| Formula | Symmetry | Case | Functional | E(2+/+) - E$_{VBM}$ [eV] | E$_{CBM}$ - E(2+/+) [eV] | E(+/0) - E$_{VBM}$ [eV] | E$_{CBM}$ - E(+/0) [eV] |
|---|---|---|---|---|---|---|---|
| CuAu-ordered InAlAs2 | P-4m2 | As on Al's site | HSE | 0.39 | 1.14 | 0.79 | 0.74 |